Simulation summary

## Cu8Li4GeSi3 (Pm-3m)
r2SCAN results
width of the clear window above the lowest plasmon: 0.00 eV
width of the hyperbolic range of photon energy: 0.00 eV
chroma C*: 46
lightness L*: 57
redness a*: 41
yellowness b*: -21

## Mg4Cu4InSn3 (P-43m)
r2SCAN results
width of the clear window above the lowest plasmon: 0.00 eV
width of the hyperbolic range of photon energy: 0.00 eV
chroma C*: 54
lightness L*: 63
redness a*: 50
yellowness b*: -20